Calculated properties

[LDA] Cd5S3SeTe (Imm2), (010) surface, 4.3 Å film (remark: doubtful: it includes the strain energy of another functional's geometry): surface energy γ = 0.38 J m⁻²
[HSE06+SOC] BaLu2O4 (No. 227), electron transport: thermopower S with 1e+18 carriers/cm³ at 900 K = -523 uV/K, thermopower S with 1e+19 carriers/cm³ at 900 K = -327 uV/K, thermopower S with 1e+20 carriers/cm³ at 900 K = -148 uV/K
[r²SCAN] Na2Dy2B2TeO10 (No. 14): electric field gradient (EFG) V_zz at sodium nuclei = -1.02 ×10²¹ V/m², Na-site field-gradient asymmetry parameter = 0.36, Na NQCC (absolute value) = 2.56 MHz, highest pure quadrupole resonance frequency of sodium = 1.31 MHz, electric field gradient (EFG) V_zz at boron nuclei = 2.68 ×10²¹ V/m², B-site field-gradient asymmetry parameter = 0.43
[LDA] ScSbO4 (No. 65): ΔE_f = -2.51 eV/atom
[r²SCAN] FePd5 (No. 189): slope of ω(P) for the highest-energy phonon = 3.1 cm-1/GPa, γ_i of the highest-frequency mode = 2.55, minimum phonon Gruneisen parameter with a low-frequency cutoff of 50 cm-1 = 2.3, bulk modulus = 184 GPa
[r²SCAN] Zr3Ta2Ga3 (P63/mcm): Zr 4d partial density of states at the Fermi level per eV per Zr atom = 0.38, Ta 5d partial density of states at the Fermi level per eV per Ta atom = 0.63, Ga 4s partial density of states at the Fermi level per eV per Ga atom = 0.005, Ga 4p partial density of states at the Fermi level per eV per Ga atom = 0.15
[rVV10] AgCN (silver(I) cyanide) (No. 160): hole conductivity effective mass (directional harmonic mean) = 1.429 m_0, second-order elastic constant C11 = 19.53 GPa, second-order elastic constant C12 = 9.38 GPa, second-order elastic constant C13 = 16.59 GPa, second-order elastic constant C33 = 392.2 GPa
[r2SCAN with HSE06 band edges] wurtz-stannite Cu2CdSiSe4, chromium substituting for copper (CrCu), defect formation energy minimized over growth conditions: defect formation energy of the +1 charge state for E_F at the valence band edge = 0.72 eV, defect formation energy of the 0 charge state for E_F at the valence band edge = 1.53 eV
[PBEsol] ZrTiGeSi3 (No. 5): lowest optical-branch frequency at the BZ center (negative for an imaginary mode) = 133.3 cm⁻¹, electron-phonon coupling strength λ = 0.331, electron mean free path λ (300 K) = 10.43 nm
[r²SCAN] Ca2Cu5Au12 (No. 166): theoretical E_gap = 0.00 eV
[HSE06+SOC] HfSnO4 (No. 109), hole transport: thermopower S with 1e+18 carriers/cm³ at 900 K = 712 uV/K, thermopower S with 1e+19 carriers/cm³ at 900 K = 514 uV/K, thermopower S with 1e+20 carriers/cm³ at 900 K = 318 uV/K, thermopower S with 1e+21 carriers/cm³ at 900 K = 144 uV/K
[r2SCAN with HSE06 band edges] Y3CuSiS7 (No. 173), sulfur-site vacancy (VS), multiplicity 6, Wyckoff letter c, fractional position 0.11, 0.58, 0.74 (remark: further charges may be stable): transition level ε(0/2+) measured from the VBM = 1.31 eV, transition level ε(0/2+) measured down from the CBM = 1.44 eV
[PBEsol] URuGa5 (P4/mmm) (remark: not the ground state): lattice constant a = 4.285 Å, c = 6.667 Å, theoretical density = 9.327 g/cm3, average distance from each atom to its closest neighbor = 2.639 Å, min. U–1NN distance = 2.936 Å, first-shell U bond distance (max.) = 3.334 Å [lab value: c = 6.8 Å (HoGa5Co type)]
[r²SCAN] Sr2Ga3Al (P-6m2): Ga 4s electron count per atom (filled states) = 1.1, occupied Ga 4s band center relative to the Fermi level = -6.43 eV, Ga 4p electron count per atom (filled states) = 2.7, occupied Ga 4p band center relative to the Fermi level = -2.00 eV, Al 3p electron count per atom (filled states) = 2.5, occupied Al 3p band center relative to the Fermi level = -2.11 eV
[r²SCAN] WRuAl (Cmcm): bare conduction-electron plasma energy E_p = 4.57 eV, lowest principal unscreened plasma frequency = 2.63 eV, lowest plasmon energy = 23.62 eV, solar absorptance at zero transmittance = 47 %, fraction of daylight transmitted by a 10-nm-thick film = 18 %, width of the hyperbolic frequency range = 0.00 eV
[r2SCAN+SOC] TiAsTe (Immm), electrons (remark: The undoped crystal's own electrons and holes change the coefficient by 10 μV/K or more up to 10²⁰ per cm³ at 300 K, up to 10²¹ at 600 K and up to 10²¹ at 900 K, and the second set's often at heavier doping and lower temperature too. Those values, of which some even have their sign reversed, hang on the overlap, and on giving electrons and holes the same relaxation time. r2SCAN can close a real gap. HSE06 gives these bands no gap): max. power factor/τ (T = 300 K) = 14 ×10¹⁰ W/(m K² s), max. power factor/τ (T = 600 K) = 30 ×10¹⁰ W/(m K² s), max. power factor/τ (T = 900 K) = 37 ×10¹⁰ W/(m K² s)
[HSE06] Ba2CrO5 (C2/m): theoretical E_gap = 2.35 eV
[HSE06] CaLuGaO4 (Pnma): ΔE_f = -2.92 eV/atom
[HSE06] Ba4BiInO8 (Cmmm): clamped-ion dielectric permittivity ε(∞) = 4.11, index of refraction (n) = 2.03, optical anisotropy Δn = 0.029, normal-incidence reflectivity from ε_∞ = 0.115, electronic polarisability = 29.4 Å³ per formula unit
[r2SCAN+U] Tl2W3MoO12 (No. 12): saturation magnetization = 0.085 T
[r²SCAN] Mg3BN3 (magnesium boronitride) (No. 123): mean coefficient of linear thermal expansion at 1000 K = 14.1 10⁻⁶/K
[r²SCAN] NiPtGe2 (No. 11): ΔE_f = -0.38 eV/atom
[r²SCAN] ZrRuGe2 (No. 55): theoretical E_gap = 0.00 eV
[HSE06] Sr3WO6 (tristrontium tungstate) (No. 148), nitrogen substituting for oxygen (NO), site (0.03, 0.17, 0.9), multiplicity 18, Wyckoff letter f (remark: further charges may be stable): transition level ε(2+/3+) measured from the VBM = 0.29 eV, transition level ε(2+/3+) measured down from the CBM = 4.44 eV, transition level ε(-/2+) measured from the VBM = 1.81 eV, transition level ε(-/2+) measured down from the CBM = 2.92 eV
[vdW-DF3-opt1] ZnNi4AlP (P4/mmm): average DOS within approximately ±0.2 eV of the Fermi level = 0.666 states/eV per atom
[r2SCAN+rVV10] SrSn3Te4 (No. 123): ΔE_f = -0.69 eV/atom
[r²SCAN] ZnTa2O6 (zinc tantalate) (No. 150) (remark: signs depend on the cell's orientation): Pockels tensor component r41 (electronic part) = 0.00 pm/V, Pockels tensor component r11 (electronic part) = 0.04 pm/V
[r2SCAN+U+rVV10] LiIn2VCl5 (Cmc21): average Li Bader charge = 0.90 e, average In Bader charge = 0.80 e, average V Bader charge = 1.44 e, average Cl Bader charge = -0.79 e
[r2SCAN+rVV10] SrZn2Sb2 (No. 38): d_NN(Zn–Sb) = 2.67 Å, d_NN(Sr–Sb) = 3.35 Å
[r2SCAN+SOC] tetragonal dizinc titanate, electron transport: thermopower S with 1e+18 carriers/cm³ at 900 K = -723 uV/K, thermopower S with 1e+19 carriers/cm³ at 900 K = -524 uV/K, thermopower S with 1e+20 carriers/cm³ at 900 K = -328 uV/K, thermopower S with 1e+21 carriers/cm³ at 900 K = -144 uV/K
[r2SCAN+rVV10 with HSE06 band edges] ZrPtGe(001) (Pnma) contact on InN(10-10) (P63mc) (remark: this method failed a lab check: a barrier's change between two metals on one substrate): Schottky barrier height for electrons = -0.69 eV, Schottky barrier height for holes = 1.37 eV
[r2SCAN+rVV10] Ag3PdCl8 (No. 166): silver site moment = 0.15 μ_B